DFT results

Q: What does LDA give for SiGe5P8 [Pm, #6]?
A: The volume of the unit cell is 303.0 Å³, the number of formula units Z is 1 and the volume per atom is 21.65 Å³.

Q: What does r2SCAN give for V3Ga2N [P4132, #213]?
A: The volume of the unit cell (Z = 4) is 282.0 Å³.